First-principles data

Q: What does TM give for O at the C position in RhYBC (P4/nmm, tetragonal) (1 in 8)?
A: The electronic density of states near the Fermi level (within about 0.4 eV) is 0.356 states/eV per atom.

Task: estimate the HSE06 result for the Y-Sc compound Y5Sc3 (P4mm, tetragonal).
Answer: electronic density of states near the Fermi level (within about 0.4 eV) 1.457 states/eV per atom

Task: estimate the HISS result for the copper phosphide Cu2P (Fm-3m, cubic).
Answer: electronic density of states near the Fermi level (within about 0.4 eV) 0.315 states/eV per atom

Task: estimate the rSCAN result for the Sr-Rh compound Sr2Rh (Fm-3m, cubic).
Answer: electronic density of states near the Fermi level (within about 0.4 eV) 0.706 states/eV per atom

Q: What does r²SCAN+D3(BJ) give for a neutral S-on-Te antisite (site 2 of 3) in Nb2W2S5Te3 (P3m1) (36-atom cell)?
A: The electronic density of states near the Fermi level (within about 0.4 eV) is 0.426 states/eV per atom.

Task: estimate the r2SCAN result for V10Si6C (P-31m, trigonal).
Answer: electronic density of states near the Fermi level (within about 0.4 eV) 0.661 states/eV per atom

Q: What does optB88-vdW+U give for the magnesium mercury zinc oxide Mg3Hg3Zn2O8 (P4mm, tetragonal)?
A: The electronic density of states near the Fermi level (within about 0.4 eV) is 0.075 states/eV per atom.

Task: estimate the HISS result for C at the B position (3-fold site) in tantalum manganese boride TaMn2B4 (Immm, orthorhombic) (1 in 20).
Answer: electronic density of states near the Fermi level (within about 0.4 eV) 0.193 states/eV per atom, spin polarization near the Fermi level 4.32 %, net spin magnetization integrated over the cell 29.07 Bohr magnetons and largest local magnetic moment (spin contribution) 3.203 Bohr magnetons

Q: What does PBEsol give for Bi at the Y position (site 2 of 2) in lanthanum yttrium scandium telluride La2Y3ScTe6 (C2/m, monoclinic) (11.1% Bi)?
A: The electronic density of states near the Fermi level (within about 0.4 eV) is 0.641 states/eV per atom.

Q: What does OFR2 give for BaTiRuO6 (P-31m) (at 1.5 GPa)?
A: The electronic density of states near the Fermi level (within about 0.4 eV) is 0.772 states/eV per atom.

Task: estimate the MS-PBEl result for the hafnium aluminum carbide Hf4AlC3 (P6_3/mmc, hexagonal) (+1% biaxial strain in the (11-20) plane, other dimensions held).
Answer: electronic density of states near the Fermi level (within about 0.4 eV) 0.217 states/eV per atom

Task: estimate the r²SCAN+rVV10 result for Al at the B position in dicobalt boride (I4/mcm, tetragonal) (1 in 8).
Answer: electronic density of states near the Fermi level (within about 0.4 eV) 0.685 states/eV per atom, spin polarization near the Fermi level -63.02 %, net spin magnetization integrated over the cell 21.49 Bohr magnetons and largest local magnetic moment (spin contribution) 1.508 Bohr magnetons

Task: estimate the WC result for a neutral Po vacancy in Ba2CuPoO6 (Fm-3m) (40-atom cell).
Answer: electronic density of states near the Fermi level (within about 0.4 eV) 0.713 states/eV per atom

Q: What does r2SCAN give for Ga at the Al position in Nb-Au-Al compound NbAuAl (P-6m2, hexagonal) (1 in 12)?
A: The electronic density of states near the Fermi level (within about 0.4 eV) is 0.576 states/eV per atom.

Q: What does optB86b-vdW give for the Y-Ni-In compound YNiIn2 (Cmcm, orthorhombic)?
A: The electronic density of states near the Fermi level (within about 0.4 eV) is 0.496 states/eV per atom.

Q: What does SOGGA give for the tantalum tungsten molybdenum selenide Ta2WMoSe8 (P-6m2, hexagonal) (+1.6% uniaxial strain along [11-20], other dimensions held)?
A: The electronic density of states near the Fermi level (within about 0.4 eV) is 0.369 states/eV per atom.